Calculated properties

| Crystal | Space group | Functional | Remark | Result |
|---|---|---|---|---|
| tetragonal Al3MnRh2 | P4/mmm, no. 123 | TPSS | - | net moment per formula unit 2.25 μB |
| α-ZnP2O6 | C2/c | HSE06 | - | magnetic moment 0.00 μB per formula unit |
| BaRu6O12 | P4/n | r2SCAN | - | total spin moment 0.00 μB per formula unit |
| tetragonal CoSe2Zn | P-4m2, no. 115 | HSE06 | - | net magnetic moment 0.00 μB/formula unit |
| orthorhombic CsO9Ti3V | Pmn21, no. 31 | r2SCAN | - | magnetic moment per formula unit 0.00 μB |
| rhombohedral CsHf6Sc16Te36 | R3, no. 146 | r2SCAN+rVV10 | - | magnetic moment 0.00 μB per formula unit |
| tetragonal Co3Cr | I4/mmm, no. 139 | r2SCAN | - | net magnetic moment 4.85 μB/formula unit |
| orthorhombic AlFeRe2 | Pmmm, no. 47 | HSE06 | another spin order may be lower | net magnetisation 2.78 μB per formula unit |
| tetragonal O4TiV | I-4m2, no. 119 | sX-LDA | - | magnetic moment 1.00 μB/formula unit |
| rhombohedral C2MgSi2 | R-3m, no. 166 | r2SCAN | - | total magnetic moment per formula unit 0.00 μB |
| triclinic GeMg7Mo16O56 | P1, no. 1 | HSE06 | - | total spin moment 0.00 μB/formula unit |
| ZnCoRhO4 | P4122 | r2SCAN | - | total spin moment per formula unit 0.00 μB |
| Cs2MnGe3O9 | P63/m | r2SCAN | - | magnetic moment 0.00 μB/formula unit |
| rhombohedral NaO6Pb2Ru | R3, no. 146 | PBEsol+SOC | another spin order may be lower | total magnetic moment 1.15 μB per formula unit |
| monoclinic VO2·H2O | C2/c, no. 15 | r2SCAN+U | - | net magnetic moment per f.u. 0.00 μ_B |
| hexagonal InPdY | P-62m, no. 189 | r2SCAN | - | total spin moment 0.00 μB/formula unit |
| orthorhombic AlInN4Zn3 | Pnma, no. 62 | r2SCAN | - | magnetic moment per formula unit 0.00 μB |
| TiTaMn6 | Fm-3m | r2SCAN | - | magnetic moment 16.7 μB per formula unit |
| hexagonal BLiOs2 | P63/mmc, no. 194 | r2SCAN | - | magnetic moment per formula unit 0.62 μB |
| hexagonal As3GeNi3Rh3 | P-6m2, no. 187 | r2SCAN | - | magnetic moment per formula unit 0.00 μB |
| monoclinic Li3Mg4O8Ta | Cm, no. 8 | r2SCAN | - | net moment 0.00 μB/formula unit |
| orthorhombic Al2B2Mn2Ni | Cmmm, no. 65 | PBEsol | - | magnetic moment 0.18 μB/formula unit |
| Ni3Al13 | R3c | r2SCAN | - | total spin moment per formula unit 0.00 μB |
| triclinic B24Ca12GeO72Ti11 | P-1, no. 2 | r2SCAN | - | magnetic moment per formula unit 0.00 μB |